* BaRh$_3$Cu$_2$ (P6/mmm): DFT (r2SCAN) mean Bader basin volume (Ba) 22.3 Å³, mean Bader basin volume (Rh) 18.7 Å³, mean Bader basin volume (Cu) 12.9 Å³
* La$_3$CTe$_2$ (C2/c): r2SCAN+rVV10 mean Bader basin volume (La) 24.0 Å³, mean Bader basin volume (C) 24.6 Å³, mean Bader basin volume (Te) 40.6 Å³
* LaIrB (Cmce): DFT (r2SCAN) mean Bader basin volume (La) 21.9 Å³, mean Bader basin volume (Ir) 24.6 Å³, mean Bader basin volume (B) 10.7 Å³
* ScRhSn (P63/mmc): DFT (r2SCAN) mean Bader basin volume (Sc) 11.2 Å³, mean Bader basin volume (Rh) 22.7 Å³, mean Bader basin volume (Sn) 21.5 Å³
* Ni$_3$RhGa$_4$ (R3): DFT (r2SCAN) mean Bader basin volume (Ni) 12.4 Å³, mean Bader basin volume (Rh) 16.6 Å³, mean Bader basin volume (Ga) 12.1 Å³
* Ta2V4Ga3C3 (C2/c): DFT (r2SCAN) mean Bader basin volume (Ta) 13.6 Å³, mean Bader basin volume (V) 9.4 Å³, mean Bader basin volume (Ga) 17.7 Å³, mean Bader basin volume (C) 10.7 Å³
* La5MgGa4 (P4/mmm): DFT (r2SCAN) mean Bader basin volume (La) 26.1 Å³, mean Bader basin volume (Mg) 29.0 Å³, mean Bader basin volume (Ga) 29.6 Å³
* YAu$_3$Zn$_9$ (C2/m): DFT (r2SCAN) mean Bader basin volume (Y) 16.4 Å³, mean Bader basin volume (Au) 21.4 Å³, mean Bader basin volume (Zn) 14.6 Å³
* K$_3$YAc$_2$O$_6$ (C2/m): DFT (r2SCAN) mean Bader basin volume (K) 20.1 Å³, mean Bader basin volume (Y) 13.1 Å³, mean Bader basin volume (Ac) 22.5 Å³, mean Bader basin volume (O) 17.7 Å³
* Mn$_3$RuRh$_{12}$ (P4/mmm): DFT (r2SCAN) mean Bader basin volume (Mn) 9.9 Å³, mean Bader basin volume (Ru) 13.3 Å³, mean Bader basin volume (Rh) 14.7 Å³
* FePt9In2 (P4/mmm): DFT (r2SCAN) mean Bader basin volume (Fe) 9.5 Å³, mean Bader basin volume (Pt) 17.0 Å³, mean Bader basin volume (In) 12.8 Å³
* Hf4GeSiC2 (P-6m2): DFT (r2SCAN) mean Bader basin volume (Hf) 13.0 Å³, mean Bader basin volume (Ge) 23.1 Å³, mean Bader basin volume (Si) 22.4 Å³, mean Bader basin volume (C) 13.8 Å³
* Gd2RuOsP2O2 (P-4m2): DFT (r2SCAN) mean Bader basin volume (Gd) 15.3 Å³, mean Bader basin volume (Ru) 16.5 Å³, mean Bader basin volume (Os) 18.7 Å³, mean Bader basin volume (P) 18.3 Å³, mean Bader basin volume (O) 12.7 Å³
* BaAuInSn$_2$ (Imm2): DFT (r2SCAN) mean Bader basin volume (Ba) 28.6 Å³, mean Bader basin volume (Au) 29.3 Å³, mean Bader basin volume (In) 25.4 Å³, mean Bader basin volume (Sn) 29.3 Å³
* Ba$_2$CrNbS$_6$ (C2/m): DFT (r2SCAN) mean Bader basin volume (Ba) 26.1 Å³, mean Bader basin volume (Cr) 9.4 Å³, mean Bader basin volume (Nb) 11.7 Å³, mean Bader basin volume (S) 26.2 Å³
* V$_3$Mo(PO$_4$)$_6$ (P1): r2SCAN+U mean Bader basin volume (Mo) 10.4 Å³, mean Bader basin volume (V) 6.3 Å³, mean Bader basin volume (P) 2.8 Å³, mean Bader basin volume (O) 15.6 Å³
* BaBiVO$_5$ (P$\bar{1}$): DFT (r2SCAN) mean Bader basin volume (Ba) 24.0 Å³, mean Bader basin volume (Bi) 22.4 Å³, mean Bader basin volume (V) 7.6 Å³, mean Bader basin volume (O) 16.8 Å³
* Sc$_6$P$_2$O (P2$_1$/c): DFT (r2SCAN) mean Bader basin volume (Sc) 15.4 Å³, mean Bader basin volume (P) 28.1 Å³, mean Bader basin volume (O) 12.4 Å³
* Ti$_5$Pd$_6$Sn (Immm): DFT (r2SCAN) mean Bader basin volume (Ti) 10.8 Å³, mean Bader basin volume (Pd) 19.6 Å³, mean Bader basin volume (Sn) 18.5 Å³
* V$_3$Mn$_2$Al$_2$ (R$\bar{3}$m): DFT (r2SCAN) mean Bader basin volume (V) 12.8 Å³, mean Bader basin volume (Mn) 16.3 Å³, mean Bader basin volume (Al) 12.2 Å³
* Nb$_7$Ru$_6$B$_8$ (P6/m): DFT (r2SCAN) mean Bader basin volume (Nb) 11.8 Å³, mean Bader basin volume (Ru) 15.7 Å³, mean Bader basin volume (B) 8.6 Å³
* TlTiSbO$_6$ (P312): DFT (r2SCAN) mean Bader basin volume (Tl) 15.7 Å³, mean Bader basin volume (Ti) 6.8 Å³, mean Bader basin volume (Sb) 8.9 Å³, mean Bader basin volume (O) 13.2 Å³
* SrMg$_2$Ag$_4$Zn (R$\bar{3}$m): DFT (r2SCAN) mean Bader basin volume (Sr) 21.5 Å³, mean Bader basin volume (Mg) 7.8 Å³, mean Bader basin volume (Ag) 29.7 Å³, mean Bader basin volume (Zn) 15.1 Å³
* SrMgPd2Ga2 (P-3m1): DFT (r2SCAN) mean Bader basin volume (Sr) 20.5 Å³, mean Bader basin volume (Mg) 5.9 Å³, mean Bader basin volume (Pd) 26.7 Å³, mean Bader basin volume (Ga) 21.4 Å³
* La$_4$SbAsTe$_2$ (P2/m): r2SCAN+rVV10 mean Bader basin volume (La) 24.3 Å³, mean Bader basin volume (Sb) 42.8 Å³, mean Bader basin volume (As) 37.0 Å³, mean Bader basin volume (Te) 43.4 Å³
* HfAuGa2 (P4/mmm): DFT (r2SCAN) mean Bader basin volume (Hf) 14.1 Å³, mean Bader basin volume (Au) 22.2 Å³, mean Bader basin volume (Ga) 16.1 Å³
* C5H6ClN3 (P21/c): r2SCAN+rVV10 mean Bader basin volume (C) 8.3 Å³, mean Bader basin volume (H) 5.7 Å³, mean Bader basin volume (N) 14.8 Å³, mean Bader basin volume (Cl) 30.3 Å³
* LiTi$_3$Nb(PO$_4$)$_6$ (R3): DFT (r2SCAN) mean Bader basin volume (Li) 4.3 Å³, mean Bader basin volume (Ti) 6.7 Å³, mean Bader basin volume (Nb) 8.8 Å³, mean Bader basin volume (P) 2.8 Å³, mean Bader basin volume (O) 16.3 Å³
* Y$_3$NiAg$_2$In$_3$ (P$\bar{6}$2m): DFT (r2SCAN) mean Bader basin volume (Y) 16.5 Å³, mean Bader basin volume (Ni) 18.1 Å³, mean Bader basin volume (Ag) 27.5 Å³, mean Bader basin volume (In) 25.2 Å³
* CrAmS$_3$ (Pnma): DFT (r2SCAN) mean Bader basin volume (Cr) 9.6 Å³, mean Bader basin volume (Am) 19.2 Å³, mean Bader basin volume (S) 22.0 Å³
* La$_4$CoN (C2/m): r2SCAN+rVV10 mean Bader basin volume (La) 32.0 Å³, mean Bader basin volume (Co) 25.0 Å³, mean Bader basin volume (N) 15.6 Å³
* Ca$_7$NbSi$_2$N$_9$ (P2$_1$/m): DFT (r2SCAN) mean Bader basin volume (Ca) 12.5 Å³, mean Bader basin volume (Nb) 11.8 Å³, mean Bader basin volume (Si) 3.4 Å³, mean Bader basin volume (N) 17.9 Å³